First-principles data

hexagonal RhCo [P-6m2, #187] by SevenNet-l3i5 (machine-learned potential) → unit cell volume (2 atoms) 25.10 Å³
Ti3AlN2 [P63/mmc] by HSE06 → conventional cell volume (12 atoms) 140.0 Å³
trigonal SnSi3 [P3m1, #156] by PBEsol → volume of the conventional unit cell 93.14 Å³, number of formula units Z 1
tetragonal Ba2TbNbO6 [I4/m, #87] by r²SCAN+D3 → cell volume V 301.4 Å³, number of formula units Z 2
tetragonal Mg5SeTe4 [I-4, #82] by PET-OMat-S+D3(BJ) (machine-learned potential) → conventional cell volume 628.7 Å³, number of formula units Z 2
orthorhombic AlB5P6 [Amm2, #38] by PBE+D3(BJ) → conventional cell volume 395.1 Å³, number of formula units Z 2, volume per atom 16.46 Å³
monoclinic C2H4N4 [P21/c, #14] by vdW-DF-cx → unit cell volume 409.3 Å³, number of formula units Z 4
hexagonal NaBaAs [P-62m, #189] by r²SCAN+rVV10 → cell volume 268.5 Å³, number of atoms in the cell 9
CuSnO3 [R-3c] by r²SCAN+rVV10 → volume of the unit cell (hexagonal axes, 30 atoms) 338.7 Å³
trigonal Pb2SnZr3O9 [P-3m1, #164] by SevenNet-0 (machine-learned potential) → unit-cell volume 225.2 Å³, number of atoms in the cell 15
Ni3Pt4 [I4/mmm] by r²SCAN → unit cell volume (Z = 2) 188.2 Å³
tetragonal IrCo3Al4 [P4/mmm, #123] by LDA → cell volume V 92.50 Å³, number of formula units Z 1
orthorhombic Cd3Zn2S2Te3 [Imm2, #44] by LDA → cell volume V 540.3 Å³, number of formula units Z 2
triclinic InGeTaS5 [P-1, #2] by r²SCAN → unit-cell volume 394.7 Å³, number of formula units Z 2
monoclinic Sn4AsI5 [C2/m, #12] by PBEsol → unit cell volume 718.4 Å³, number of atoms in the cell 20
monoclinic Sr2GeTcO6 [P21/c, #14] by r²SCAN → cell volume V (20 atoms) 234.6 Å³